Simulation summary

* HgSnSTe in I-4m2: PBEsol unit cell volume (Z = 4) 407.2 Å³
* TaCu in C2/m: PET-OMat-S (machine-learned potential) unit cell volume (Z = 10) 307.9 Å³
* RuFe2Nb9 in C2/m: r²SCAN unit cell volume (24 atoms) 389.2 Å³, volume per atom 16.22 Å³
* AcLi3As2 in P-3m1: r²SCAN unit cell volume (6 atoms) 122.9 Å³
* Pt3Ru in Pmmm: PET-OMAD-S (machine-learned potential) unit cell volume (Z = 1) 58.22 Å³
* CrLiO2 in P6_3mc: r2SCAN+rVV10 unit cell volume 69.36 Å³, number of atoms in the cell 8
* ZrNb4VN6 in R3: vdW-DF2 unit cell volume (hexagonal axes) 407.5 Å³, number of formula units Z 3
* CaRuO3 in I4/mcm: MACE-MPA-0 (machine-learned potential) unit cell volume 236.9 Å³, number of atoms in the cell 20
* L12 Al3Zr: SCAN unit cell volume (Z = 1) 67.78 Å³, volume per atom 16.94 Å³
* VW3Ta2C6 in Cm: PET-MAD-S 1.6 (machine-learned potential) unit cell volume 255.0 Å³, number of formula units Z 2, volume per atom 10.62 Å³
* ScN in P4_2/mnm: LDA unit cell volume 111.7 Å³, number of formula units Z 4, volume per atom 13.96 Å³
* rocksaline WMgN2: r²SCAN unit cell volume (8 atoms) 77.44 Å³
* Pb2BrClF2 in P21/m: r²SCAN unit cell volume (Z = 2) 257.4 Å³
* ZnGeC in P-3: r²SCAN unit cell volume (72 atoms) 1196 Å³
* SnIn7Ni4 in P-43m: HSE06 unit cell volume 235.0 Å³, number of formula units Z 1
* InCoRuSc in F-43m: LDA unit cell volume 238.5 Å³, number of formula units Z 4, volume per atom 14.90 Å³
* GeSn3C4 in R3m: PBEsol unit cell volume (hexagonal axes) 366.8 Å³, number of atoms in the cell 24
* Ta5N6 in P-62m: r²SCAN unit cell volume 135.4 Å³, number of formula units Z 1
* ordered MgS0.75Te0.25 in Cm: vdW-DF-cx unit cell volume 412.5 Å³, number of atoms in the cell 16
* Zn2Au2Sb in I4/mmm: PBEsol unit cell volume (10 atoms) 183.1 Å³, volume per atom 18.31 Å³
* GeSiO4 in I-4: rSCAN unit cell volume (12 atoms) 184.4 Å³
* AlCo4Ti5 in P4/mmm: r²SCAN (remark: doubtful: it relaxed to a cell whose proportions differ from the given one's by over 8%) unit cell volume (Z = 1) 138.9 Å³
* Al3TaTi2 in P2/m: r2SCAN+SOC unit cell volume (Z = 1) 96.88 Å³
* Cu2YCa2Si2S in R-3m: r²SCAN unit cell volume (hexagonal axes) 490.8 Å³, number of atoms in the cell 24